DFT results

r2SCAN+rVV10 run on C12H20MgN2 in #2 finished: N 2p orbital occupancy per atom = 3.7, occupied N 2p band center relative to the valence band maximum = -5.33 eV, H 1s orbital occupancy per atom = 0.7, occupied H 1s band center relative to the valence band maximum = -5.76 eV, C 2p orbital occupancy per atom = 2.9, occupied C 2p band center relative to the valence band maximum = -5.50 eV